Computed values

r2SCAN predicts that Sr2RhO4 (distrontium rhodate) (No. 139) has a total spin moment of 1.10 μB/formula unit.

PBE gives SrI2 (strontium iodide) (No. 225) a total magnetic moment of 0.00 μB/formula unit.

PBEsol gives Ba2PtNi (No. 160) a magnetic moment of 0.10 μB/formula unit.

r2SCAN predicts that SrCoMnN2 (P2/c) has a net magnetic moment of 0.00 μB/formula unit.